DFT results

r2SCAN+rVV10 gives ordered TlBr0.5Cl0.5 in P2_1/m a net magnetization of 0.00 Bohr magnetons per atom.

r2SCAN+D4 predicts that VO2(OH) in Cc has a ρ of 3.64 g/cm3.

r²SCAN predicts that HfSiC2 in R3m (+1% uniaxial strain along [0001]) has an average volume per atom of 13.2 A^3/atom.

r²SCAN gives Ba2SrPt in P3m1 a ρ of 4.81 g/cm3, a cohesive energy of 3.39 eV atom⁻¹ and a DOS at the Fermi level of 0.65 per eV per atom.

GGA-PBEsol predicts that TiNbRu2 in R-3m has a ρ of 9.61 g/cm3 and a DOS at the Fermi level of 1.03 per eV per atom.

r²SCAN predicts that Rb3ScP2 in Ibam has a ρ of 2.88 g/cm3, a formation energy with respect to competing phases of -42 meV per atom and a cohesive energy of 2.97 eV atom⁻¹.

r2SCAN+rVV10 gives Ga2CrS4 in C2/m a calculated energy band gap of 0.14 eV.

Boltzmann equation in r2SCAN+rVV10 gives Ta3SeI4Br3 in P3m1 an orientation-averaged phonon thermal conductivity at room temperature from r²SCAN Boltzmann transport calculations of 3.20 W m⁻¹ K⁻¹.

vdW-DF gives CaMo2As2 in I4/mmm an electronic density of states near the Fermi level (within about 0.2 eV) of 0.702 states/eV per atom.

GGA-PBE predicts that L21 Ru2TiGe has a ρ of 9.53 g/cm3, a formation energy with respect to competing phases of -166 meV per atom, a cohesive energy of 6.31 eV atom⁻¹ and a DOS at the Fermi level of 0.03 per eV per atom.

anisotropic Eliashberg theory in r2SCAN gives NaInPb6 in P-6m2 a Tc within anisotropic Migdal-Eliashberg theory at the r2SCAN level of 5.9 K.

HSE gives NaYS2 in R-3m (under 2 GPa pressure) a calculated minimum vertical band gap of 4.077 eV.